DFT results

Crystal; Symmetry; System; Theory; Remark; Result
RbCrP2Se5S2; C2; -; hybrid DFT (HSE06); -; calculated band gap 2.70 eV
Sn5Se6; R-3m; -; r2SCAN+rVV10; -; formation energy -0.42 eV per atom
Sb7AlN4P4; P3m1; -; DFT (r2SCAN); -; formation energy 0.27 eV per atom
Sc3CoSi2; Pnma; -; DFT (r2SCAN); -; "states at the Fermi level per eV per atom of its element (Sc 3d) 0.53; states at the Fermi level per eV per atom of its element (Co 3d) 0.60; states at the Fermi level per eV per atom of its element (Si 3p) 0.20"
Ca3BiO3Cl3; Pnma; -; DFT (r2SCAN); -; "calculated least direct gap slope with log volume 3.76 eV; hydrostatic bulk modulus 38.4 GPa"
Cs2LaAcO4; P2/m; -; DFT (r2SCAN); -; "energy above hull 8 meV/atom; cohesive energy 5.28 eV/atom; density 6.55 g/cm³; formation energy with spin-orbit coupling -2.760 eV/atom"
Fe2PoCl8; C2/m; -; hybrid DFT (HSE06); -; "calculated least direct gap 2.47 eV; calculated band gap with spin-orbit coupling 1.50 eV"
TiRhAu; C2/c; in the TiRhCu lattice; PET-OMat-S (machine-learned potential); -; lowest optical phonon at the zone centre (negative if imaginary) 91.30 cm⁻¹
C10H14ClNO3; P21; -; r2SCAN+rVV10; -; formation energy -0.35 eV per atom
Y7ScO12; C2/c; temp. 600 K; DFT (r2SCAN); -; "median free path (heat carriers) 43 nm; median speed (heat carriers) 3.4 km/s; median lifetime (heat carriers) 8.7 ps"
RbYO2; R-3m; interstitial O; r2SCAN with HSE06 band edges; further charges may be stable; "zero phonon line (hole capture at charge -2) 3.23 eV; relaxation energy (hole capture at charge -2) 1.34 eV; mean phonon energy (hole capture at charge -2) 38 meV; lower bound on the Huang Rhys factor (hole capture at charge -2) 35.1; emission peak if radiative (hole capture at charge -2) 1.89 eV"
CuMg14ZnO16; P4/mmm; -; DFT (r2SCAN); -; net magnetic moment 0.00 μB per atom
trigonal YOF; -; missing Y atom (V_Y), at the chemical potential limit most favorable to the defect; r2SCAN with HSE06 band edges; -; "formation energy with Fermi level at valence band top (charge +2) 2.86 eV; formation energy with Fermi level at valence band top (charge +1) 3.71 eV; formation energy with Fermi level at valence band top (charge 0) 5.82 eV; formation energy with Fermi level at valence band top (charge -2) 9.81 eV; formation energy with Fermi level at valence band top (charge -3) 11.97 eV"
C5H4N2O5Pb (001); P21/c; terminated by H (out of PbH2O), with H (out of PbH2O), O (out of CO2N), H (out of CHON), CON (out of CHON), C3O, CON (out of CO2N), H, PbHO (out of PbH2O), PbHO (out of PbH2O) and H beneath, from the bulk band edges; hybrid DFT (HSE06); -; surface electron affinity 2.45 eV
Ir5Ni2Ge4; P3m1; -; MACE-MPA-0 (machine-learned potential); -; formation energy -0.08 eV per atom
SnTeS4; P2/m; +3% [100]/[010] shear strain; HSE06+D3; -; "calculated smallest direct gap 1.691 eV; energy relative to the unstrained cell 0.351 meV/atom; shear stress 0.151 GPa"